First-principles data

Compound	Symmetry	Functional	Remark	Result
CsCuMn$_2$Cl$_8$	P$\bar{3}$	r2SCAN+U+rVV10	-	effective DOS N$_v$ (T = 300 K) 1.3e+20 cm^-3; splitting between the top valence band and the next same-spin band 0.00 eV; ΔE to VB top of opposite spin 0.48 eV
Pnma CaZrO3(100) on Pm-3m FeCo(110)	-	r2SCAN+rVV10	an idealized interface; this method failed its lab check	reciprocal of the frozen-ion interface capacitance per unit area -2.2 m²/F; clamped-ion EOT penalty -0.8 angstrom